Computed values

monoclinic SiTeSe (P2_1/c, No. 14); r2SCAN+rVV10; conventional cell volume (Z = 16): 1519 Å³; volume per atom: 31.65 Å³
HfTi3Si4 (Pm); PBEsol; conventional cell volume: 120.8 Å³; number of formula units Z: 1; volume per atom: 15.10 Å³
trigonal Ni2BaF6 (P-31m, No. 162); r2SCAN+U; conventional cell volume: 136.7 Å³; number of formula units Z: 1; volume per atom: 15.19 Å³
monoclinic ordered Cd0.8Zn0.2Te (Cm, No. 8); r²SCAN; conventional cell volume (20 atoms): 676.2 Å³; volume per atom: 33.81 Å³
needle-like SrHfSe3 (Pnma); r2SCANh; conventional cell volume (20 atoms): 518.0 Å³
Ruddlesden-Popper ZrBa2O4; CHGNet 0.3.0 (machine-learned potential); conventional cell volume (14 atoms): 246.0 Å³; volume per atom: 17.57 Å³
LiTlPuCl5 (C2/c); r2SCAN+rVV10; conventional cell volume (Z = 4): 937.0 Å³; volume per atom: 29.28 Å³
zero-dimensional perovskite Cs4PbBr6 (R-3c); PBEsol; conventional cell volume (hexagonal axes): 2744 Å³; number of formula units Z: 6
tetragonal Cu2LaAsP (I4mm, No. 107); MS1; conventional cell volume: 175.6 Å³; number of formula units Z: 2; volume per atom: 17.56 Å³
L12 SnNi3 (Pm-3m, No. 221); HSE12; conventional cell volume (Z = 1): 49.60 Å³
Sc8Ga2Bi (C2/m); r²SCAN; conventional cell volume: 488.6 Å³; number of atoms in the cell: 22; volume per atom: 22.21 Å³
orthorhombic ordered CsRu2As1.5P0.5 (Amm2, No. 38); r²SCAN; conventional cell volume: 484.0 Å³; number of atoms in the cell: 20
Ti2PdSb3 (P-4m2); PET-OMat-S (machine-learned potential); conventional cell volume (Z = 1): 122.9 Å³
TaP (R3m); r²SCAN; conventional cell volume (hexagonal axes): 191.3 Å³; number of formula units Z: 6; volume per atom: 15.94 Å³
CsCl-type CdLa (Pm-3m); PET-OMat-S (machine-learned potential); conventional cell volume (Z = 1): 61.05 Å³
monoclinic Mg3Sr3SeTeS4 (C2, No. 5); HSE06; conventional cell volume: 1167 Å³; number of formula units Z: 4
cubic Cr (Pm-3n, No. 223); r²SCAN; conventional cell volume: 91.68 Å³; number of atoms in the cell: 8
VSiCSn (R3m); rev-vdW-DF2; conventional cell volume (hexagonal axes, Z = 6): 391.7 Å³
tetragonal ZnSrSi (I4_1md, No. 109); PBEsol; conventional cell volume: 274.2 Å³; number of atoms in the cell: 12; volume per atom: 22.85 Å³
tetragonal Mo2BaO6 (P4/mmm, No. 123); r²SCAN; conventional cell volume (9 atoms): 120.6 Å³; volume per atom: 13.40 Å³
USbAs (P4/nmm); r2SCAN+rVV10; conventional cell volume: 146.7 Å³; number of formula units Z: 2
orthorhombic VPF (Cmmm, No. 65); PBEsol (remark: not the ground state); conventional cell volume: 169.7 Å³; number of formula units Z: 4
K5AuI4 (C2/m); PET-OMAD-S (machine-learned potential); conventional cell volume (20 atoms): 833.7 Å³
Au6AgBi5In4 (Fmmm); PET-OMat-S (machine-learned potential); conventional cell volume (Z = 4): 1537 Å³; volume per atom: 24.01 Å³
tetragonal Pt2Rb3KH4 (P-4m2, No. 115); AM05; conventional cell volume: 264.8 Å³; number of formula units Z: 1; volume per atom: 26.48 Å³
hexagonal Ni2ScSi (P6_3/mmc, No. 194); AM05; conventional cell volume (Z = 2): 106.8 Å³
Heusler ScPd2Sn (Fm-3m); r²SCAN; conventional cell volume: 280.8 Å³; number of formula units Z: 4
Mn3Fe2Pt (P3m1); PBEsol (remark: not the ground state; doubtful); conventional cell volume: 68.01 Å³; number of atoms in the cell: 6; volume per atom: 11.33 Å³
cubic Tc (Im-3m, No. 229); r²SCAN; conventional cell volume: 28.65 Å³; number of atoms in the cell: 2
monoclinic Be2ZnMg2Se5 (C2, No. 5); r2SCANh; conventional cell volume: 431.0 Å³; number of atoms in the cell: 20; volume per atom: 21.55 Å³
monoclinic WTi2CaO8 (C2/m, No. 12); r²SCAN; conventional cell volume (24 atoms): 288.9 Å³
tetragonal TcPb2O4 (I4/mmm, No. 139); PBEsol; conventional cell volume (Z = 2): 193.4 Å³